Ge₉Si [I4̄m2]
functional: Tersoff (force field)
volume of the unit cell: 446.9 Å³
number of formula units Z: 2
volume per atom: 22.35 Å³

silver cobalt ruthenium fluoride (AgCoRuF₆) [P3̄1c]
functional: r²SCAN+U
volume of the unit cell: 257.2 Å³
number of atoms in the cell: 18